Task: estimate the SevenNet-l3i5 (machine-learned potential) result for Ru2ZnAl3 (space group Cmmm).
Answer: minimum optical phonon frequency ω_min at the Γ point (imaginary modes negative) 53.33 cm^-1